DFT results

[GGA-PBEsol] Rb2ZnCl4 (space group I4/mmm): E_form = -1.65 eV atom⁻¹
[r2SCAN meta-GGA] BaRuAsO6 (space group P312) (remark: not the ground state): E_form = -1.78 eV atom⁻¹
[r2SCAN+rVV10] tetragonal Ag3TaS4 (space group I-42m): E_form = -0.53 eV atom⁻¹
[r2SCAN+U] AgCrVO3F3 (space group Pnma): E_form = -2.28 eV atom⁻¹
[HSE06 hybrid DFT] hexagonal IrZnGa (space group P-62m) (remark: doubtful: it includes the strain energy of another functional's geometry): E_form = -0.40 eV atom⁻¹
[r2SCAN meta-GGA] CoNi3Si8 (space group Pm-3m): E_form = -0.41 eV atom⁻¹
[r2SCAN meta-GGA] orthorhombic magnesium gallate (space group Cmcm): E_form = -2.27 eV atom⁻¹
[r2SCAN+D4] CdZn3Se4 (space group P-43m) (remark: doubtful: it includes the strain energy of another functional's geometry): E_form = -0.80 eV atom⁻¹
[r2SCAN meta-GGA] hexagonal LaRu2Zn3 (space group P6/mmm): E_form = -0.19 eV atom⁻¹
[r2SCAN meta-GGA] tetragonal Pd2PtZn (space group P4/mmm): E_form = -0.34 eV atom⁻¹
[r2SCAN meta-GGA] orthorhombic ScTi2Ni4Ge4 (space group Immm): E_form = -0.67 eV atom⁻¹
[r2SCAN+rVV10] CsIn2Bi2 (space group I4/mmm): E_form = -0.34 eV atom⁻¹
[r2SCAN meta-GGA] monoclinic NaAgCuAuS2 (space group P2/c): E_form = -0.48 eV atom⁻¹
[vdW-DF-cx] Rh3Sb (space group I4/mmm): E_form = -0.19 eV atom⁻¹
[r2SCAN meta-GGA] rhombohedral Tl2PaOs3O12 (space group R-3m): E_form = -1.58 eV atom⁻¹
[r2SCAN+rVV10] rhombohedral SrTeCl6 (space group R-3): E_form = -1.53 eV atom⁻¹
[GGA-PBEsol] θ-Al2O3 (space group C2/m): E_form = -3.06 eV atom⁻¹ [experiment: Al2O3 (corundum, R-3c): formation enthalpy = -1675.7 kJ/mol (single crystal, 298.15 K, combustion calorimetry)]
[PET-OMat-S (machine-learned potential)] BaPt2B2C (space group I4/mmm): E_form = -0.37 eV atom⁻¹
[HSE06 hybrid DFT] orthorhombic CoPt3Ni2V3 (space group Imm2) (remark: doubtful: it includes the strain energy of another functional's geometry): E_form = 0.16 eV atom⁻¹
[revPBE] rock salt strontium selenide (space group Fm-3m): E_form = -2.02 eV atom⁻¹ [experiment: formation enthalpy = -385.8 kJ/mol (298 K)]
[SCAN+rVV10] tetragonal TiCu2Pt2 (space group I4/mmm): E_form = -0.36 eV atom⁻¹
[r2SCAN+rVV10] orthorhombic La3SbS6 (space group Cmc2_1): E_form = -1.94 eV atom⁻¹
[AM05] tetragonal Zr2Nb4TaMoGe4 (space group I4mm) (remark: doubtful: it includes the strain energy of another functional's geometry): E_form = -0.46 eV atom⁻¹
[r2SCAN meta-GGA] tetragonal Ti3Rh2Zn (space group P4/mmm): E_form = -0.60 eV atom⁻¹
[r2SCAN+U] Sr3NbV2O9 (space group P2): E_form = -3.10 eV atom⁻¹
[r2SCAN meta-GGA] trigonal RbBaAlF6 (space group P-31c): E_form = -3.78 eV atom⁻¹
[SevenNet-l3i5 (machine-learned potential)] orthorhombic MgTi4N5 (space group Immm): E_form = -1.61 eV atom⁻¹
[r2SCAN+rVV10] monoclinic Bi2RhSe4Br (space group C2/m): E_form = -0.51 eV atom⁻¹
[r2SCAN+rVV10] orthorhombic YCuNiS4 (space group Pnma): E_form = -0.95 eV atom⁻¹
[GGA-PBEsol] tetragonal Ru3Zn (space group I4/mmm): E_form = 0.17 eV atom⁻¹
[r2SCAN meta-GGA] tetragonal LaHfIr (space group P4/nmm): E_form = -0.78 eV atom⁻¹
[GGA-PBEsol] LiK3S2 (space group P-4m2): E_form = -1.02 eV atom⁻¹